{"compound": "Mg6GaO8", "space_group": "Fm-3m, no. 225", "method": "DFT (r2SCAN)", "formation energy relative to the convex hull [meV atom⁻¹]": 106, "cohesive energy of the solid [eV per atom]": 5.02, "electronic DOS g(E_F) [per eV per atom]": 0.27, "γ_band [mJ/(mol K²)]": 9.4, "density [g/cc]": 3.85}
{"compound": "W2CuAl5", "space_group": "P-4m2, no. 115", "system": "element: W", "method": "r2SCAN, harmonic", "band-edge frequency ratio f_upper/f_lower of the first phononic bandgap calculated with r2SCAN (1 if no gap exists)": 1, "r2SCAN ZPE [meV atom⁻¹]": 46.9, "phonon entropy at 298 K calculated with r2SCAN [J/(mol K)]": 194.4, "mean vibration frequency of tungsten atoms with the r²SCAN meta-GGA [1/cm]": 151, "average force constant of the W atoms from the r2SCAN meta-GGA [N/m]": 276, "RMS displacement of W along one axis at 0 K (r2SCAN) [Å]": 0.026}
{"compound": "Mn5Co6Sb", "space_group": "Immm", "method": "DFT (r2SCAN)", "formation energy relative to the convex hull [meV atom⁻¹]": 38, "cohesive energy of the solid [eV per atom]": 4.06, "electronic DOS g(E_F) [per eV per atom]": 0.58, "γ_band [mJ/(mol K²)]": 16.4, "density [g/cc]": 8.59, "SOC-corrected formation energy [eV per atom]": -0.142}
{"compound": "Sc2MgAg3", "space_group": "P4/mmm, no. 123", "method": "DFT (r2SCAN)", "formation energy relative to the convex hull [meV atom⁻¹]": 16, "cohesive energy of the solid [eV per atom]": 3.31, "electronic DOS g(E_F) [per eV per atom]": 0.69, "γ_band [mJ/(mol K²)]": 9.72, "density [g/cc]": 6.26}
{"compound": "Cs2PtF6", "space_group": "P-3m1", "method": "DFT (r2SCAN)", "vibrational entropy S_vib at T = 50 K [J/(mol K)]": 53.1, "vibrational entropy S_vib at T = 100 K [J/(mol K)]": 122.4, "vibrational entropy S_vib at T = 200 K [J/(mol K)]": 224.1, "vibrational entropy S_vib at T = 298 K [J/(mol K)]": 297.0, "vibrational entropy S_vib at T = 600 K [J/(mol K)]": 441.9, "vibrational entropy S_vib at T = 1000 K [J/(mol K)]": 553.5}
{"compound": "Si25Se75 glass", "method": "r2SCAN+rVV10", "remark": "a learned potential made the glass", "vibrational entropy S_vib at 300 K [k_B per atom]": 4.47, "ZPE [meV atom⁻¹]": 36.1}
{"compound": "LaCo2In9", "space_group": "P6/mmm, no. 191", "method": "DFT (r2SCAN)", "formation energy relative to the convex hull [meV atom⁻¹]": 84, "cohesive energy of the solid [eV per atom]": 3.04, "electronic DOS g(E_F) [per eV per atom]": 0.39, "γ_band [mJ/(mol K²)]": 11.0, "density [g/cc]": 7.86}
{"compound": "NiVO4(001)", "space_group": "C2/m, no. 12", "system": "12.0 Å film", "method": "PBEsol+DMFT", "Sommerfeld coefficient [mJ/(mol K²)]": 7.206}
{"compound": "Ti2NiPtCu2Al2", "space_group": "P-4m2, no. 115", "method": "DFT (r2SCAN)", "formation energy relative to the convex hull [meV atom⁻¹]": 6, "cohesive energy of the solid [eV per atom]": 4.96, "electronic DOS g(E_F) [per eV per atom]": 0.41, "γ_band [mJ/(mol K²)]": 7.76, "density [g/cc]": 8.10, "SOC-corrected formation energy [eV per atom]": -0.628}
{"compound": "HfFeRuGe", "space_group": "F-43m", "method": "DFT (r2SCAN)", "vibrational entropy S_vib at T = 50 K [J/(mol K)]": 6.8, "vibrational entropy S_vib at T = 100 K [J/(mol K)]": 32.0, "vibrational entropy S_vib at T = 200 K [J/(mol K)]": 82.0, "vibrational entropy S_vib at T = 298 K [J/(mol K)]": 118.0, "vibrational entropy S_vib at T = 600 K [J/(mol K)]": 184.8, "vibrational entropy S_vib at T = 1000 K [J/(mol K)]": 235.2}
{"compound": "Zn2SnGeAs4", "space_group": "I-4, no. 82", "method": "DFT (r2SCAN)", "vibrational entropy S_vib at T = 50 K [J/(mol K)]": 34.4, "vibrational entropy S_vib at T = 100 K [J/(mol K)]": 97.6, "vibrational entropy S_vib at T = 200 K [J/(mol K)]": 204.0, "vibrational entropy S_vib at T = 298 K [J/(mol K)]": 276.8, "vibrational entropy S_vib at T = 600 K [J/(mol K)]": 411.2, "vibrational entropy S_vib at T = 1000 K [J/(mol K)]": 512.0}
{"compound": "Sr2RhCoSi2", "space_group": "P-4m2, no. 115", "method": "PBEsol+DMFT", "Sommerfeld coefficient [mJ/(mol K²)]": 7.482}